At the DFT (r2SCAN) level, WRu2Be (Fm-3m) shows a unit cell volume of 209.9 Å³ and a number of atoms in the cell of 16.
At the rev-vdW-DF2 level, tetragonal Ba1 Br2 O2 Sn1 (P4mm) shows a unit cell volume of 132.8 Å³ and a number of atoms in the cell of 6.
At the DFT (PBEsol) level, hexagonal Ga1 Sc1 Zn1 (P-62m) shows a unit cell volume of 152.5 Å³ and a number of formula units Z of 3.
According to MACE-MPA-0 (machine-learned potential), TaVO5 (Pmn21) has a unit cell volume of 187.6 Å³, a number of atoms in the cell of 14 and a volume per atom of 13.40 Å³.